{"compound": "Fe2Co2Ni", "space_group": "R3m", "method": "HSE06", "remark": "another spin order may be lower", "total magnetic moment per formula unit [Bohr magnetons]": 10.67}
{"compound": "LiAuAs₂Te₄", "space_group": "C2/m, no. 12", "method": "r2SCAN+rVV10", "total magnetic moment per formula unit [Bohr magnetons]": 0.00}